| Formula | Space group | System | Method | Remark | Result |
|---|---|---|---|---|---|
| Zr9O2N4 | P-3c1 | (11-26) face | DFT-PBEsol | - | surface energy 2.2 J/m² |
| AsSeCl | P3m1 | - | DFT-HSE06 | - | computed least direct gap 1.74 eV; computed band gap with spin-orbit coupling 1.59 eV |
| K2CuCrS4 | Fddd | - | r²SCAN+rVV10 | - | volume 24 Å³ per atom |
| Sc4C2F | R-3m | (11-20) face, slab thickness = 6.6 Å | DFT-HSE06 | - | density of states within about 0.2 eV of the Fermi level 0.374 states/eV per atom |
| RbInPaCl6 | P-31c | - | r²SCAN+rVV10 | - | other spins edge below the valence band top 1.66 eV; other spins edge above the conduction band bottom 0.30 eV |
| Mn3Ni3AsP2 | P-62m | - | DFT-r2SCAN | - | magnetic moment 0.0 μB per atom |
| NiSi2/H-terminated diamond(110) | - | - | r²SCAN with HSE06 band edges | this method failed its lab check | electron barrier 4.90 eV; hole barrier 0.39 eV |
| orthorhombic LaCrO3(110)/monoclinic Nb2O5(100) stack | - | - | r²SCAN+rVV10 | - | work of separation 1.78 J/m²; shortest distance across 1.95 Å; interface dipole -2.22 eV |
| K6Ca4Mn10Sn3Sb7 | P4mm | - | DFT-r2SCAN | - | formation energy -0.6 eV per atom |
| rock-salt SrO | Fm-3m | +2.4% shear strain between [001] and [110] | WC | - | energy relative to the unstrained cell 1.653 meV/atom; shear stress 1.316 GPa |
| Na3Cr3SnO8 | R-3m | - | r²SCAN+U | - | formation energy -2.2 eV per atom |
| Bi6MgO8(SO4)2 | C2 | (001) face, top layer half a layer of O, then O, from the bulk band edges | DFT-HSE06 | - | surface ionization energy 7.6 eV |